We ran r2SCAN+rVV10 on Cs2KYBr6 (space group P21/c) and found that its cell volume V (20 atoms) is 740.8 Å³ and its volume per atom is 37.04 Å³.
When CrV₆Ge (space group Pm3̄) is calculated with r2SCAN, the cell volume V (8 atoms) is 105.5 Å³ and the volume per atom is 13.19 Å³.
When In2Ga3As5 (space group C2) is calculated with PBEsol, the cell volume V is 498.2 Å³ and the number of formula units Z is 2.
When beta-tantalum oxynitride is calculated with HSE06+D3, the cell volume V is 124.8 Å³ and the number of atoms in the cell is 12.